At the r²SCAN level, ScNi2In2 in P-3m1 shows a unit-cell volume of 87.75 Å³, a number of formula units Z of 1 and a volume per atom of 17.55 Å³.